DFT results

According to PET-MAD-S 1.6 (machine-learned potential), wurtzite AlSb in P63mc has a unit-cell volume of 118.2 Å³ and a number of formula units Z of 2.

At the vdW-DF3-opt2 level, Sr$_2$SnSiGe in Pm shows a unit-cell volume of 135.4 Å³ and a number of atoms in the cell of 5.

At the PET-OMat-S (machine-learned potential) level, TaRhNiZn in I-4m2 shows a unit-cell volume of 112.3 Å³, a number of atoms in the cell of 8 and a volume per atom of 14.04 Å³.

At the BLYP level, AlB2-type zirconium diboride shows a unit-cell volume of 31.82 Å³ and a number of formula units Z of 1.